Calculated properties

| formula | symmetry | case | functional | result |
|---|---|---|---|---|
| NaGaSTe | Ima2, No. 46 | under an applied pressure of 4.5 GPa | DFT-LDA | m$_{e}$* 0.28 m0 |
| La$_{3}$Ni$_{4}$Al$_{2}$ | C2/m, No. 12 | (010) facet, La$_{3}$Ni$_{4}$Al$_{2}$ termination above La$_{3}$Ni$_{4}$Al$_{2}$ | r2SCAN meta-GGA | surface energy per unit area 1.28 J m-2 |